YAgAu₃ [P2₁/m]
functional: DFT-r2SCAN
formation energy relative to the convex hull: 55 meV/atom
energy of cohesion: 4.00 eV atom⁻¹
D(E_F): 0.31 per eV per atom
unenhanced Sommerfeld coefficient γ: 3.70 mJ/(mol K²)
mass density: 13.49 g cm⁻³
energy of formation including the spin-orbit interaction: -0.553 eV atom⁻¹

ErMgAg [P-62m]
functional: DFT-r2SCAN
formation energy relative to the convex hull: 0.0 meV/atom
D(E_F): 0.76 per eV per atom
unenhanced Sommerfeld coefficient γ: 5.37 mJ/(mol K²)
mass density: 7.28 g cm⁻³

Ra₂N₂I [C2/c]
functional: r²SCAN+rVV10
formation energy relative to the convex hull: 0.0 meV/atom
energy of cohesion: 3.96 eV atom⁻¹
D(E_F): 0.34 per eV per atom
unenhanced Sommerfeld coefficient γ: 4.05 mJ/(mol K²)
mass density: 6.98 g cm⁻³
energy of formation including the spin-orbit interaction: -1.078 eV atom⁻¹

niobium diselenide (NbSe2) [R3̄m]
functional: r²SCAN+rVV10
formation energy relative to the convex hull: 55 meV/atom
energy of cohesion: 5.01 eV atom⁻¹
D(E_F): 0.64 per eV per atom
unenhanced Sommerfeld coefficient γ: 4.50 mJ/(mol K²)
mass density: 6.16 g cm⁻³
measured: NbSe2 (2H, P63/mmc): density 6.3 g/cm³; NbSe2 (P63/mmc): Sommerfeld coefficient 20.49 mJ/(mol K²)

Hf₂MnPt₉ [P4/mmm]
functional: DFT-r2SCAN
formation energy relative to the convex hull: 0.0 meV/atom
energy of cohesion: 6.54 eV atom⁻¹
D(E_F): 0.53 per eV per atom
unenhanced Sommerfeld coefficient γ: 15.0 mJ/(mol K²)
mass density: 19.07 g cm⁻³
energy of formation including the spin-orbit interaction: -0.921 eV atom⁻¹

Y4CuAg [P4/mmm]
functional: DFT-r2SCAN
formation energy relative to the convex hull: 46 meV/atom
energy of cohesion: 4.02 eV atom⁻¹
D(E_F): 0.79 per eV per atom
unenhanced Sommerfeld coefficient γ: 11.22 mJ/(mol K²)
mass density: 5.58 g cm⁻³

Sr₂Ag₃Zn₂ [C2/m]
functional: DFT-r2SCAN
formation energy relative to the convex hull: 58 meV/atom
energy of cohesion: 2.38 eV atom⁻¹
D(E_F): 0.48 per eV per atom
unenhanced Sommerfeld coefficient γ: 7.91 mJ/(mol K²)
mass density: 6.32 g cm⁻³

Y₈IrPd₂ [C2/m]
functional: DFT-r2SCAN
formation energy relative to the convex hull: 54 meV/atom
energy of cohesion: 4.90 eV atom⁻¹
D(E_F): 0.88 per eV per atom
unenhanced Sommerfeld coefficient γ: 22.8 mJ/(mol K²)
mass density: 6.43 g cm⁻³
energy of formation including the spin-orbit interaction: -0.509 eV atom⁻¹

Sr₄Pd₂Cu [Cm]
functional: DFT-r2SCAN
formation energy relative to the convex hull: 49 meV/atom
energy of cohesion: 3.11 eV atom⁻¹
D(E_F): 0.40 per eV per atom
unenhanced Sommerfeld coefficient γ: 6.65 mJ/(mol K²)
mass density: 4.70 g cm⁻³

Sc₄Au₂In₅ [P2/m]
functional: DFT-r2SCAN
formation energy relative to the convex hull: 27 meV/atom
energy of cohesion: 3.79 eV atom⁻¹
D(E_F): 0.46 per eV per atom
unenhanced Sommerfeld coefficient γ: 11.9 mJ/(mol K²)
mass density: 7.91 g cm⁻³
energy of formation including the spin-orbit interaction: -0.633 eV atom⁻¹

SrAg₃In₄ [P4/mmm]
functional: DFT-r2SCAN
formation energy relative to the convex hull: 52 meV/atom
energy of cohesion: 2.73 eV atom⁻¹
D(E_F): 0.40 per eV per atom
unenhanced Sommerfeld coefficient γ: 7.60 mJ/(mol K²)
mass density: 7.27 g cm⁻³

MnBPO [Pmc21]
functional: DFT-r2SCAN
formation energy relative to the convex hull: 398 meV/atom
energy of cohesion: 4.89 eV atom⁻¹
D(E_F): 0.06 per eV per atom
unenhanced Sommerfeld coefficient γ: 0.60 mJ/(mol K²)
mass density: 3.75 g cm⁻³

Sr8Ga2Ge [C2/m]
functional: DFT-r2SCAN
formation energy relative to the convex hull: 50 meV/atom
energy of cohesion: 2.49 eV atom⁻¹
D(E_F): 0.39 per eV per atom
unenhanced Sommerfeld coefficient γ: 10.0 mJ/(mol K²)
mass density: 3.64 g cm⁻³

Ti₆C₂ON₃ [C2/m]
functional: DFT-r2SCAN
formation energy relative to the convex hull: 0.0 meV/atom
energy of cohesion: 6.86 eV atom⁻¹
D(E_F): 0.26 per eV per atom
unenhanced Sommerfeld coefficient γ: 7.4 mJ/(mol K²)
mass density: 5.23 g cm⁻³

BiAs2 [C2/m]
functional: r²SCAN+rVV10
formation energy relative to the convex hull: 61 meV/atom
energy of cohesion: 2.86 eV atom⁻¹
D(E_F): 0.03 per eV per atom
unenhanced Sommerfeld coefficient γ: 0.21 mJ/(mol K²)
mass density: 7.23 g cm⁻³
energy of formation including the spin-orbit interaction: 0.064 eV atom⁻¹

Ba₄PtSi₃ [Pmm2]
functional: DFT-r2SCAN
formation energy relative to the convex hull: 91 meV/atom
energy of cohesion: 4.10 eV atom⁻¹
D(E_F): 0.48 per eV per atom
unenhanced Sommerfeld coefficient γ: 9.12 mJ/(mol K²)
mass density: 5.43 g cm⁻³
energy of formation including the spin-orbit interaction: -0.610 eV atom⁻¹

Ti₂VGa [P4/mmm]
functional: DFT-r2SCAN
formation energy relative to the convex hull: 25 meV/atom
energy of cohesion: 4.54 eV atom⁻¹
D(E_F): 1.08 per eV per atom
unenhanced Sommerfeld coefficient γ: 10.12 mJ/(mol K²)
mass density: 5.75 g cm⁻³

La₂PdAgAs₂O₂ [P4̄m2]
functional: DFT-r2SCAN
formation energy relative to the convex hull: 68 meV/atom
energy of cohesion: 5.20 eV atom⁻¹
D(E_F): 0.48 per eV per atom
unenhanced Sommerfeld coefficient γ: 9.04 mJ/(mol K²)
mass density: 7.32 g cm⁻³

La₂LuS₃ [P3̄m1]
functional: DFT-r2SCAN
formation energy relative to the convex hull: 11 meV/atom
energy of cohesion: 5.82 eV atom⁻¹
D(E_F): 0.48 per eV per atom
unenhanced Sommerfeld coefficient γ: 6.78 mJ/(mol K²)
mass density: 6.51 g cm⁻³

CrAl14 [P42/mnm]
functional: DFT-r2SCAN
formation energy relative to the convex hull: 89 meV/atom
energy of cohesion: 3.55 eV atom⁻¹
D(E_F): 0.41 per eV per atom
unenhanced Sommerfeld coefficient γ: 14.4 mJ/(mol K²)
mass density: 2.99 g cm⁻³

AgAuSn₄ [P2/m]
functional: DFT-r2SCAN
formation energy relative to the convex hull: 96 meV/atom
energy of cohesion: 3.17 eV atom⁻¹
D(E_F): 0.43 per eV per atom
unenhanced Sommerfeld coefficient γ: 6.00 mJ/(mol K²)
mass density: 8.50 g cm⁻³
energy of formation including the spin-orbit interaction: 0.047 eV atom⁻¹

PaRh2Pt [P4/mmm]
functional: DFT-r2SCAN
formation energy relative to the convex hull: 0.0 meV/atom
energy of cohesion: 6.77 eV atom⁻¹
D(E_F): 0.80 per eV per atom
unenhanced Sommerfeld coefficient γ: 7.52 mJ/(mol K²)
mass density: 15.65 g cm⁻³
energy of formation including the spin-orbit interaction: -1.062 eV atom⁻¹

Ca₂Pd₃Sb₂ [C2/m]
functional: DFT-r2SCAN
formation energy relative to the convex hull: 91 meV/atom
energy of cohesion: 3.90 eV atom⁻¹
D(E_F): 0.41 per eV per atom
unenhanced Sommerfeld coefficient γ: 6.79 mJ/(mol K²)
mass density: 7.01 g cm⁻³
energy of formation including the spin-orbit interaction: -0.816 eV atom⁻¹

Rh₂GaB₂ [I4/mmm]
functional: DFT-r2SCAN
formation energy relative to the convex hull: 97 meV/atom
energy of cohesion: 5.59 eV atom⁻¹
D(E_F): 0.31 per eV per atom
unenhanced Sommerfeld coefficient γ: 3.70 mJ/(mol K²)
mass density: 8.91 g cm⁻³

Ti₂Ru₃Ge [Cmmm]
functional: DFT-r2SCAN
formation energy relative to the convex hull: 60 meV/atom
energy of cohesion: 6.08 eV atom⁻¹
D(E_F): 0.11 per eV per atom
unenhanced Sommerfeld coefficient γ: 1.56 mJ/(mol K²)
mass density: 9.29 g cm⁻³

LaRhGa₃ [Cmcm]
functional: DFT-r2SCAN
formation energy relative to the convex hull: 0.0 meV/atom
energy of cohesion: 4.40 eV atom⁻¹
D(E_F): 0.32 per eV per atom
unenhanced Sommerfeld coefficient γ: 3.80 mJ/(mol K²)
mass density: 7.70 g cm⁻³

Zr₆PtZn₅ [Immm]
functional: DFT-r2SCAN
formation energy relative to the convex hull: 65 meV/atom
energy of cohesion: 4.34 eV atom⁻¹
D(E_F): 0.65 per eV per atom
unenhanced Sommerfeld coefficient γ: 18.4 mJ/(mol K²)
mass density: 8.03 g cm⁻³
energy of formation including the spin-orbit interaction: -0.405 eV atom⁻¹

NiCu₅Au₄ [P4/mmm]
functional: DFT-r2SCAN
formation energy relative to the convex hull: 32 meV/atom
energy of cohesion: 3.80 eV atom⁻¹
D(E_F): 0.31 per eV per atom
unenhanced Sommerfeld coefficient γ: 7.4 mJ/(mol K²)
mass density: 14.02 g cm⁻³
energy of formation including the spin-orbit interaction: -0.026 eV atom⁻¹

HfZr₅Ti₂ [Immm]
functional: DFT-r2SCAN
formation energy relative to the convex hull: 76 meV/atom
energy of cohesion: 5.46 eV atom⁻¹
D(E_F): 1.07 per eV per atom
unenhanced Sommerfeld coefficient γ: 20.16 mJ/(mol K²)
mass density: 6.96 g cm⁻³
energy of formation including the spin-orbit interaction: 0.064 eV atom⁻¹

NbMoSe₄ [P6̄m2]
functional: r²SCAN+rVV10
formation energy relative to the convex hull: 16 meV/atom
energy of cohesion: 4.80 eV atom⁻¹
D(E_F): 0.11 per eV per atom
unenhanced Sommerfeld coefficient γ: 1.62 mJ/(mol K²)
mass density: 6.49 g cm⁻³

Co₃RhIr₁₂ [P4/mmm]
functional: DFT-r2SCAN
formation energy relative to the convex hull: 36 meV/atom
energy of cohesion: 6.54 eV atom⁻¹
D(E_F): 0.85 per eV per atom
unenhanced Sommerfeld coefficient γ: 32.2 mJ/(mol K²)
mass density: 19.63 g cm⁻³
energy of formation including the spin-orbit interaction: 0.016 eV atom⁻¹

Lu₂CoAl₃ [P6₃/mmc]
functional: DFT-r2SCAN
formation energy relative to the convex hull: 0.0 meV/atom
energy of cohesion: 4.53 eV atom⁻¹
D(E_F): 0.42 per eV per atom
unenhanced Sommerfeld coefficient γ: 6.00 mJ/(mol K²)
mass density: 7.65 g cm⁻³